NbC (P-6m2), on the lattice of NbN
functional: SevenNet-l3i5 (machine-learned potential)
lowest optical phonon at the zone centre (negative if imaginary): 493.6 cm⁻¹